Computed values

Q: What does DFT (r2SCAN) give for tetragonal Pd₃ZnIn₂ (space group P4/mmm)?
A: The wavelength (dip in reflectance) is 500 nm and the reflectance (dip in reflectance) is 33 %.

Q: What does hybrid DFT (HSE06) give for the magnesium–hydrogen complex (Mg(Al)–Hᵢ) in alpha-Al₂O₃?
A: The binding energy (positive if they attract) (Mg_Al(+1) + H_i(+1) → Mg_Al–H_i(+2)) is 0.59 eV, the binding energy (positive if they attract) (Mg_Al(-1) + H_i(+1) → Mg_Al–H_i(0)) is 0.75 eV and the binding energy (positive if they attract) (Mg_Al(-1) + H_i(-1) → Mg_Al–H_i(-2)) is -0.33 eV.

Q: What does hybrid DFT (HSE06) give for rhombohedral La₂CuRhO₆ (space group R3̄)?
A: The calculated least direct gap is 1.06 eV.

Q: What does r2SCAN+rVV10 give for KCuHgS2 (space group P2/c)?
A: The field gradient Vzz (K) is 0.71 ×10²¹ V/m², the field gradient's asymmetry (K) is 0.87, the quadrupole coupling size (K) is 1.03 MHz, the highest NQR line (K) is 0.577 MHz, the field gradient Vzz (Cu) is -10.7 ×10²¹ V/m² and the field gradient's asymmetry (Cu) is 0.07.